When C13H17F2N5O2Pt (space group P-1) is calculated with SevenNet-0+D3(BJ) (machine-learned potential) (remark: doubtful: it relaxed to a cell whose proportions differ from the given one's by over 8%), the cell volume (Z = 2) is 755.1 Å³.
When hexagonal Ra3Sm4O9 (space group P-6) is calculated with r2SCAN, the cell volume (16 atoms) is 306.7 Å³ and the volume per atom is 19.17 Å³.
When hexagonal MoRu5 (space group P-6m2) is calculated with r2SCAN, the cell volume (Z = 1) is 83.05 Å³.
When orthorhombic LaZnGe2 (space group Cmcm) is calculated with PBEsol, the cell volume (16 atoms) is 332.4 Å³.
When monoclinic Pb4SeBr6 (space group Cm) is calculated with r2SCAN, the cell volume (Z = 2) is 701.8 Å³.
We ran r2SCAN on cubic Ni2FeO4 (space group Fd-3m) and found that its cell volume is 549.9 Å³ and its number of atoms in the cell is 56.
When stannite Cu2HgGeS4 is calculated with r2SCAN, the cell volume is 319.7 Å³ and the number of atoms in the cell is 16.
We ran PBE+U on orthorhombic V3SiO8 (space group I222) and found that its cell volume is 226.8 Å³ and its number of formula units Z is 2.
We ran r2SCAN on YScAlN3 (space group Cm) and found that its cell volume (24 atoms) is 275.2 Å³.
When tetragonal Co2Ag5Al (space group P4mm) is calculated with MACE-MPA-0 (machine-learned potential), the cell volume is 125.0 Å³ and the number of atoms in the cell is 8.
When tetragonal CsTi4Ru4Os6Al4As2 (space group I4/mmm) is calculated with r2SCAN, the cell volume (42 atoms) is 706.0 Å³.
When MgCd5S4Se2 (space group Cm) is calculated with WC, the cell volume (24 atoms) is 608.6 Å³.